Calculated properties

[r2SCAN+rVV10] K3PuS6U2 in No. 12: energy above hull = 0.0 meV/atom, cohesive energy = 4.93 eV/atom, density = 5.30 g/cm³, formation energy with spin-orbit coupling = -1.828 eV/atom
[r2SCAN+rVV10] AgK2NbS4 in No. 70: energy above hull = 37 meV/atom, cohesive energy = 4.14 eV/atom, density = 3.08 g/cm³
[r²SCAN] C7H10F6O3 in No. 4: r2SCAN gap without the coupling = 6.74 eV
[a dielectric-dependent hybrid with spin–orbit coupling] PbZrO3/LaScxIn1−xO3 (x = 0.75) interface on a (001) PbZrO3 substrate (remark: this method failed a lab check: barrier for electrons): electron barrier from the first layer into the second = 2.029 eV
[HSE06] Si2O3Br2 in I213: computed band gap = 6.02 eV
[HSE06] ZnPb4S4Se in R3m: volume = 25.3 Å³ per atom
[r²SCAN] LaPd2Au4 in I4/mmm: mean Bader basin volume (La) = 19.9 Å³, mean Bader basin volume (Pd) = 16.7 Å³, mean Bader basin volume (Au) = 20.2 Å³
[r2SCAN+rVV10 with HSE06 band edges] Nb3B4(001) [Immm] deposited on BP(110) [F-43m] (remark: this method failed a lab check: a barrier's change between two metals on one substrate): electron barrier = 1.38 eV, hole barrier = 0.57 eV
[r²SCAN] HgPbYb(11-20) slab in No. 194, top layer HgPbYb, then HgPbYb: surface energy = 0.49 J/m²
[r²SCAN] BaGa2Pt2 in No. 14, neutral Ba vacancy defect, Ba-rich growth conditions: formation energy = 3.40 eV
[r2SCAN+rVV10] AgCdGaTe3(310) slab in No. 20: adsorption energy of whole H2S in the try's functional = -0.80 eV
[r²SCAN] ordered Hf0.2Zr0.8N in No. 87: states at Fermi level with spin-orbit coupling = 0.32 per eV per atom, cohesive energy with spin-orbit coupling = 7.16 eV/atom